Calculated properties

Q: What does r2SCAN meta-GGA give for SrCu2Al5 [Immm]?
A: The Sr 4d projected DOS at the Fermi level (states/eV per Sr atom) is 0.26, the Cu 3d projected DOS at the Fermi level (states/eV per Cu atom) is 0.065 and the Al 3p projected DOS at the Fermi level (states/eV per Al atom) is 0.23.

Q: What does r2SCAN meta-GGA give for LiCe3Pa3S8 [R-3m, no. 166]?
A: The Ce 5d projected DOS at the Fermi level (states/eV per Ce atom) is 0.46, the Ce 4f projected DOS at the Fermi level (states/eV per Ce atom) is 0.27, the Pa 6d projected DOS at the Fermi level (states/eV per Pa atom) is 0.33, the Pa 5f projected DOS at the Fermi level (states/eV per Pa atom) is 0.58 and the S 3p projected DOS at the Fermi level (states/eV per S atom) is 0.019.

Task: estimate the r2SCAN meta-GGA result for Bi5Ga2O12 [C2/m, no. 12].
Answer: Bi 6s projected DOS at the Fermi level (states/eV per Bi atom) 0.25, Bi 6p projected DOS at the Fermi level (states/eV per Bi atom) 0.036, Ga 4s projected DOS at the Fermi level (states/eV per Ga atom) 0.001, Ga 4p projected DOS at the Fermi level (states/eV per Ga atom) 0.006 and O 2p projected DOS at the Fermi level (states/eV per O atom) 0.39

Q: What does r2SCAN meta-GGA give for BaMg2ZnGe [I4mm]?
A: The Ba 5d projected DOS at the Fermi level (states/eV per Ba atom) is 0.57, the Zn 3d projected DOS at the Fermi level (states/eV per Zn atom) is 0.005, the Ge 4s projected DOS at the Fermi level (states/eV per Ge atom) is 0.027 and the Ge 4p projected DOS at the Fermi level (states/eV per Ge atom) is 0.34.

Task: estimate the r2SCAN meta-GGA result for Sc6Ga2Al [Immm, no. 71].
Answer: Sc 3d projected DOS at the Fermi level (states/eV per Sc atom) 0.62, Ga 4s projected DOS at the Fermi level (states/eV per Ga atom) 0.008, Ga 4p projected DOS at the Fermi level (states/eV per Ga atom) 0.18 and Al 3p projected DOS at the Fermi level (states/eV per Al atom) 0.077

Task: estimate the r2SCAN meta-GGA result for CaLa2Ni4Al2 [C2/m, no. 12].
Answer: Ca 3d projected DOS at the Fermi level (states/eV per Ca atom) 0.25, La 5d projected DOS at the Fermi level (states/eV per La atom) 0.77, La 4f projected DOS at the Fermi level (states/eV per La atom) 0.065, Ni 3d projected DOS at the Fermi level (states/eV per Ni atom) 0.41 and Al 3p projected DOS at the Fermi level (states/eV per Al atom) 0.46

Task: estimate the r2SCAN+rVV10 result for Ba6AuP2N [P21/c, no. 14].
Answer: Ba 5d projected DOS at the Fermi level (states/eV per Ba atom) 0.20, Au 5d projected DOS at the Fermi level (states/eV per Au atom) 0.010, P 3p projected DOS at the Fermi level (states/eV per P atom) 0.028 and N 2p projected DOS at the Fermi level (states/eV per N atom) 0.057

Task: estimate the r2SCAN meta-GGA result for Nb4AlC2As [P-6m2, no. 187].
Answer: Nb 4d projected DOS at the Fermi level (states/eV per Nb atom) 0.58, Al 3p projected DOS at the Fermi level (states/eV per Al atom) 0.16, C 2p projected DOS at the Fermi level (states/eV per C atom) 0.089, As 4s projected DOS at the Fermi level (states/eV per As atom) 0.051 and As 4p projected DOS at the Fermi level (states/eV per As atom) 0.11

Task: estimate the r2SCAN meta-GGA result for Nb5Ru6Cu [Immm, no. 71].
Answer: Nb 4d projected DOS at the Fermi level (states/eV per Nb atom) 0.72, Ru 4d projected DOS at the Fermi level (states/eV per Ru atom) 0.58 and Cu 3d projected DOS at the Fermi level (states/eV per Cu atom) 0.058

Q: What does r2SCAN meta-GGA give for SrAl2Si2 [P63/mmc, no. 194]?
A: The Sr 4d projected DOS at the Fermi level (states/eV per Sr atom) is 0.092, the Al 3p projected DOS at the Fermi level (states/eV per Al atom) is 0.032 and the Si 3p projected DOS at the Fermi level (states/eV per Si atom) is 0.16.

Task: estimate the r2SCAN meta-GGA result for Sr3Mg2Au3In [Amm2, no. 38].
Answer: Sr 4d projected DOS at the Fermi level (states/eV per Sr atom) 0.71, Au 5d projected DOS at the Fermi level (states/eV per Au atom) 0.056, In 5s projected DOS at the Fermi level (states/eV per In atom) 0.045 and In 5p projected DOS at the Fermi level (states/eV per In atom) 0.98

Task: estimate the r2SCAN+rVV10 result for La4YSe5 [I4/m, no. 87].
Answer: La 5d projected DOS at the Fermi level (states/eV per La atom) 0.88, La 4f projected DOS at the Fermi level (states/eV per La atom) 0.22, Y 4d projected DOS at the Fermi level (states/eV per Y atom) 0.80 and Se 4p projected DOS at the Fermi level (states/eV per Se atom) 0.069